triclinic Cs$_2$CuNiAs$_2$ (space group P1, triclinic); PBEsol; unit cell volume (6 atoms) 176.5 Å³
monoclinic Cs$_2$ZnO$_2$ (space group C2/m, monoclinic); r²SCAN; unit cell volume (Z = 4) 512.0 Å³
orthorhombic Cd$_4$Se$_3$Te (space group Cmmm, orthorhombic); PBEsol; unit cell volume 376.0 Å³; number of formula units Z 2; volume per atom 23.50 Å³
monoclinic Cu$_4$MnTe$_2$Se$_2$ (space group C2, monoclinic); PBEsol; unit cell volume (18 atoms) 368.1 Å³; volume per atom 20.45 Å³
tetragonal Na$_5$Al$_3$F$_{14}$ (space group P4/mnc, tetragonal); PBE; unit cell volume (Z = 2) 538.1 Å³
monoclinic WMo$_3$TeS$_7$ (space group Pm, monoclinic); PBE+D3(BJ); unit cell volume 222.2 Å³; number of formula units Z 1
rhombohedral Ca$_2$Au$_{14}$In$_5$ (space group R3, rhombohedral); r²SCAN; unit cell volume (hexagonal axes) 2562 Å³; number of atoms in the cell 126
orthorhombic LaAlLu$_2$O$_6$ (space group Amm2, orthorhombic); CHGNet 0.3.0 (machine-learned potential); unit cell volume (Z = 2) 258.3 Å³
PtPb4 (space group P4/nbm); r²SCAN; unit cell volume (Z = 2) 275.7 Å³
monoclinic Mg$_2$As$_2$S$_4$BrCl (space group Cm, monoclinic); r²SCAN; unit cell volume 446.7 Å³; number of formula units Z 2
orthorhombic SnZnO$_2$ (space group Imma, orthorhombic); LDA; unit cell volume 257.7 Å³; number of formula units Z 4
Ga8S8TeSe3 (space group Pmm2); PET-OMat-S (machine-learned potential); unit cell volume 523.6 Å³; number of atoms in the cell 20
tetragonal BeMoO$_4$ (space group I$\bar{4}$, tetragonal); r2SCANh; unit cell volume (Z = 2) 228.1 Å³
cubic perovskite CsCaBr3 (space group Pm-3m); PBEsol; unit cell volume (5 atoms) 179.4 Å³; volume per atom 35.89 Å³
monoclinic Au$_3$Ag (space group C2/m, monoclinic); PBEsol; unit cell volume (Z = 2) 135.2 Å³; volume per atom 16.90 Å³
cubic SrLaAuIn (space group F$\bar{4}$3m, cubic); r2SCAN+SOC; unit cell volume 471.1 Å³; number of formula units Z 4; volume per atom 29.44 Å³
In8AlGaAs10 (space group Cm); MACE-MPA-0+D3(BJ) (machine-learned potential); unit cell volume (40 atoms) 1099 Å³; volume per atom 27.47 Å³
RhZr (space group Pm-3m); revPBE; unit cell volume (2 atoms) 36.25 Å³
hexagonal ReIn (space group P6/mmm, hexagonal); HSE06; unit cell volume 121.6 Å³; number of atoms in the cell 6
monoclinic Sb$_4$Se$_4$TeS (space group C2/m, monoclinic); LDA; unit cell volume 521.2 Å³; number of formula units Z 2
tetragonal Ag$_4$Ru$_5$ (space group I4/mmm, tetragonal); r²SCAN; unit cell volume 272.8 Å³; number of formula units Z 2; volume per atom 15.15 Å³
orthorhombic HfSn$_2$O$_6$ (space group Pbcn, orthorhombic); r²SCAN; unit cell volume (Z = 4) 432.4 Å³
tetragonal Mg$_4$PbP$_2$As$_2$ (space group P4/mmm, tetragonal); PBEsol; unit cell volume 218.4 Å³; number of formula units Z 1
rhombohedral CeTh$_3$O$_8$ (space group R$\bar{3}$m, rhombohedral); HSE06; unit cell volume (hexagonal axes) 509.0 Å³; number of formula units Z 3